DFT results

HSE06 gives monoclinic Ti₂CrMnO₈ (Cm, monoclinic) (remark: doubtful) a calculated band gap of 1.49 eV.
r²SCAN gives orthorhombic Y₄Ir₃Ge (Amm2, orthorhombic) a volume of 22.0 Å³ per atom.
rVV10 predicts that TaNbS4 (P-3m1) has a volume of 19.8 Å³ per atom.
r²SCAN gives monoclinic Au₂AsP₂ (C2/m, monoclinic) a states at the Fermi level of 0.010 per eV per atom.
r²SCAN predicts that rhombohedral Ti₂Zn₂C (R3̄m, rhombohedral) has a field gradient Vzz (Ti) of 2.52 ×10²¹ V/m², a field gradient's asymmetry (Ti) of 0.00, a quadrupole coupling size (Ti) of 15.1 MHz, a highest NQR line (Ti) of 3.23 MHz, a field gradient Vzz (Zn) of -4.64 ×10²¹ V/m² and a field gradient's asymmetry (Zn) of 0.00.
r²SCAN gives triclinic Sr₄Nb₂O₉ (P1, triclinic) a nearest neighbours (Nb–O) of 1.81 Å and a nearest neighbours (Sr–O) of 2.38 Å.
r²SCAN predicts that monoclinic Pd₈AlSi₂ (C2/m, monoclinic) has a mean Bader charge (Pd) of -0.48 e, a mean Bader charge (Al) of 1.88 e and a mean Bader charge (Si) of 0.99 e.
r²SCAN predicts that ZrTiCS (P63mc) has a quadrupole coupling size (S) of 4.06 MHz and a highest NQR line (S) of 2.03 MHz.
GGA-PBEsol gives cubic Sr₂AuP (Fm3̄m, cubic) a hole mass (harmonic mean over directions) of 0.152 m_e, a shear modulus (Hill average) of 30.61 GPa, a Young's modulus (Hill average) of 76.53 GPa, an elastic constant C11 of 109.0 GPa and an elastic constant C12 of 22.03 GPa.
r2SCAN+U predicts that MnInCl2F (P4/mmm) has a calculated band gap of 2.13 eV.
r²SCAN gives VMoCr2 (P4/mmm) an electrons per atom (filled shells, V 3d) of 3.8, a band centre from the Fermi level (filled shells, V 3d) of -1.60 eV, an electrons per atom (filled shells, Mo 4d) of 5.3, a band centre from the Fermi level (filled shells, Mo 4d) of -2.62 eV, an electrons per atom (filled shells, Cr 3d) of 5.2 and a band centre from the Fermi level (filled shells, Cr 3d) of -1.80 eV.
r2SCAN+rVV10 gives rhombohedral Na₃Ce₃SnS₈ (R3̄m, rhombohedral) a net moment of 0.00 μB per atom.
r2SCAN+rVV10 predicts that C7H9FO2 (C2/c) has an energy above hull of 242 meV/atom, a cohesive energy of 4.65 eV/atom and a density of 1.44 g/cm³.
HSE06 gives a (1 1 0) slab of tetragonal AgBiF₄ (I4₁/amd, tetragonal) (2 F termination above AgBi, from the bulk band edges) a surface electron affinity of 2.09 eV.
HSE06 predicts that triclinic SrGaB₂S₂O₄ (P1̄, triclinic) has a volume of 13.8 Å³ per atom.
r2SCAN+D3 gives amorphous Ge27Si18Se55 (remark: a learned potential made the glass) a calculated gap without tail states of 1.734 eV.
r2SCAN+rVV10 predicts that a (1 0 0) slab of orthorhombic Te₂SeO₇ (Pmn2₁, orthorhombic) (O (out of TeO) termination above Te (out of TeO), O, SeO₃, O, TeO, TeO and O) has an empty surface states below conduction bottom of 0.30 eV and a tensile surface stress averaged over directions of 0.3 N/m.
r²SCAN predicts that trigonal Cs₂TiNb₆O₁₈ (P3̄m1, trigonal) has a hole mass (in the ab plane) of 4.5 m_e and a hole mass (along c) of 13 m_e.
r2SCAN+rVV10 gives a (0001) slab of rhombohedral CuSbS₃ (R3̄, rhombohedral) (3 S termination above Cu, from the bulk band edges) a surface ionization energy of 5.96 eV.
r²SCAN gives hexagonal SrInGe (P6₃/mmc, hexagonal) a mean Bader charge (Sr) of 1.36 e, a mean Bader charge (In) of -0.26 e and a mean Bader charge (Ge) of -1.11 e.
r2SCAN with spin–orbit coupling predicts that triclinic C₃₂H₂₈Ag₂F₂N₂O₄ (P1̄, triclinic) has a valence spin splitting of 0.00 meV, a valence spin splitting coefficient α of 0.00 eV Å, a conduction spin splitting of 0.00 meV and a conduction spin splitting coefficient α of 0.00 eV Å.
HSE06 predicts that tetragonal Ag₃CuCl₄ (I4̄2m, tetragonal) (+3.6% biaxial (100) strain at constant perpendicular cell length) has a lowest optical phonon at the zone centre (negative if imaginary) of 34.02 cm⁻¹.
HSE06 predicts that hexagonal Sr₅Pu₃O₁₂ (P6̄2m, hexagonal) has a calculated gap of one spin of 4.70 eV.
r²SCAN predicts that tetragonal MgRuZn₂ (P4/mmm, tetragonal) has a mean Bader basin volume (Mg) of 5.3 Å³, a mean Bader basin volume (Ru) of 21.0 Å³ and a mean Bader basin volume (Zn) of 15.5 Å³.